With r2SCAN, we obtain for the gadolinium palladium arsenide GdPdAs in R3m a unit cell volume (hexagonal axes, 27 atoms) of 564.0 Å³.
Calculations on Rb2Ni3S4 in Fmmm with WC yield a volume of the unit cell of 774.8 Å³ and a number of formula units Z of 4.
Calculations on ScZrBi intermetallic in P4/nmm with r2SCAN yield a volume of the unit cell (Z = 2) of 146.7 Å³.
With PBEsol, we obtain for CoNiGeSi in Pmm2 a unit-cell volume (4 atoms) of 47.40 Å³ and a volume per atom of 11.85 Å³.
With r2SCAN, we obtain for the magnesium zinc tin oxide MgZnSnO4 in Imma a conventional cell volume of 320.9 Å³, a number of atoms in the cell of 28 and a volume per atom of 11.46 Å³.
Calculations on RbMo3Se3 in P63/m with r2SCAN+D3(BJ) yield a volume of the unit cell of 330.8 Å³ and a number of formula units Z of 2.
With r2SCAN, we obtain for Mg4Ta6Mo6In2C9 in C2/m a unit cell volume (Z = 2) of 754.9 Å³ and a volume per atom of 13.98 Å³.
With r2SCAN+rVV10, we obtain for Li2IrGa6As7 in C2 a volume of the unit cell (32 atoms) of 655.4 Å³ and a volume per atom of 20.48 Å³.